Cs3RbCr2O8 (cesium rubidium chromium oxide) (P-3m1, trigonal) was studied in r2SCAN meta-GGA, where its avg. Bader charge (Cs) equals 0.90 e, its avg. Bader charge (Rb) equals 0.88 e, its avg. Bader charge (Cr) equals 2.17 e and its avg. Bader charge (O) equals -0.99 e.

SrMg3SnN4 (strontium magnesium tin nitride) (I41/a, tetragonal) was studied in r2SCAN meta-GGA, where its avg. Bader charge (Sr) equals 1.52 e, its avg. Bader charge (Mg) equals 1.68 e, its avg. Bader charge (Sn) equals 1.81 e and its avg. Bader charge (N) equals -2.09 e.

Hf4IrAg (P4/mmm) was studied in r2SCAN meta-GGA, where its avg. Bader charge (Hf) equals 0.76 e, its avg. Bader charge (Ir) equals -1.91 e and its avg. Bader charge (Ag) equals -1.15 e.

Within r2SCAN meta-GGA, La3Mg9Ag2 intermetallic (Immm, orthorhombic) is found to have an avg. Bader charge (La) of 0.88 e, an avg. Bader charge (Mg) of 0.26 e and an avg. Bader charge (Ag) of -2.50 e.

Within r2SCAN+rVV10, Ba2MnGaS5 (barium manganese gallium sulfide) (Cmc21, orthorhombic) is found to have an avg. Bader charge (Ba) of 1.48 e, an avg. Bader charge (Mn) of 1.35 e, an avg. Bader charge (Ga) of 1.29 e and an avg. Bader charge (S) of -1.12 e.

Within r2SCAN+rVV10, Cs5AcO4 (cesium actinium oxide) (C2/m, monoclinic) is found to have an avg. Bader charge (Cs) of 0.72 e, an avg. Bader charge (Ac) of 2.17 e and an avg. Bader charge (O) of -1.45 e.

NiV2O6 (nickel metavanadate) (P42/mnm, tetragonal) was studied in r2SCAN+U, where its avg. Bader charge (Ni) equals 1.41 e, its avg. Bader charge (V) equals 2.41 e and its avg. Bader charge (O) equals -1.04 e.

CoFeSe4 (cobalt iron selenide) (P21/c, monoclinic) was studied in r2SCAN meta-GGA, where its avg. Bader charge (Co) equals 0.57 e, its avg. Bader charge (Fe) equals 0.64 e and its avg. Bader charge (Se) equals -0.30 e.